Computed values

## Co2Ag3F7 in No. 44
r2SCAN+U results
V/N: 13 A^3/atom

## PbTl2O2 in No. 63
r2SCAN+rVV10 results
bulk modulus B: 27 GPa

## NbLuSr2O6 double perovskite
DFT-HSE06 results
calculated Eg^dir: 4.95 eV
density ρ: 6.52 g/cm^3
ΔE vs. competing phases: -29 meV per atom

## In7N5 in No. 156
r2SCAN+rVV10, from the optical spectrum results
Drude plasma frequency: 3.94 eV